Calculated properties

r2SCAN + spin-orbit coupling run on triclinic CaSi₂B₂O₈ (space group P1̄), n-type conduction finished: thermopower S with 1e+18 carriers/cm³ at 600 K = -605 uV/K, thermopower S with 1e+19 carriers/cm³ at 600 K = -408 uV/K, thermopower S with 1e+20 carriers/cm³ at 600 K = -223 uV/K, thermopower S with 1e+21 carriers/cm³ at 600 K = -87 uV/K
HSE06 run on trigonal NbTi₂SSe₅ (space group P3m1), +1% equibiaxial strain in (0001) finished: theoretical energy gap = 0.0 eV
r2SCAN+rVV10 run on IrAs₃(100) [Im3̄]/MoO₃(100) [Pnma] interface finished: work of separation = 0.31 J/m2, minimum interfacial distance = 1.85 angstrom, interfacial dipole shift = -1.54 eV
r2SCAN run on tetragonal MgHf₂In (space group P4/mmm) finished: compression modulus = 92 GPa